Simulation summary

| compound | symmetry | functional | result |
|---|---|---|---|
| spinel Na₂O₄W | - | r2SCAN | unit cell volume (56 atoms) 751.0 Å³ |
| Nb2PtCu | C2/m | r2SCAN | unit cell volume (8 atoms) 124.4 Å³ |